Q: What does DFT (r2SCAN) give for AgLa<sub>2</sub> in P4/mmm, No. 123?
A: The shear modulus of elasticity is 16.9 GPa, the elastic modulus (E) is 43.7 GPa, the transverse contraction ratio is 0.29, the ρ is 6.91 g/cc, the bulk modulus is 35.1 GPa and the universal anisotropy index A^U is 0.52.

Task: estimate the DFT (r2SCAN) result for ThCr2Si2-type Rh<sub>2</sub>SrAs<sub>2</sub>.
Answer: shear modulus of elasticity 31.7 GPa, elastic modulus (E) 84.5 GPa, transverse contraction ratio 0.33, ρ 7.39 g/cc, bulk modulus 81.9 GPa and universal anisotropy index A^U 1.4

Task: estimate the r2SCAN+rVV10 result for Nd<sub>2</sub>(C<sub>2</sub>O<sub>4</sub>)<sub>3</sub>·6H<sub>2</sub>O in P-1, No. 2.
Answer: shear modulus of elasticity 14.0 GPa, elastic modulus (E) 36.9 GPa, transverse contraction ratio 0.32, ρ 2.88 g/cc, bulk modulus 28.0 GPa and universal anisotropy index A^U 5.1

Q: What does DFT (r2SCAN) give for Ti<sub>4</sub>GeSb<sub>2</sub> in I4/mcm, No. 140?
A: The shear modulus of elasticity is 56.2 GPa, the elastic modulus (E) is 140 GPa, the transverse contraction ratio is 0.24, the ρ is 6.33 g/cc, the bulk modulus is 90.4 GPa and the universal anisotropy index A^U is 0.13.